{"formula": "monoclinic bismuth(III) selenide", "sg": "No. 12", "case": "interstitial Se, in the growth regime where the defect forms most readily", "xc": "r2SCAN+rVV10 with HSE06 band edges", "remark": "further charges may be stable", "formation energy with the Fermi level at midgap [eV]": 1.27}